PBEsol gives BaPd4Ge4 (I422) (compare: mixture) a band gap in PBEsol of 0.00 eV.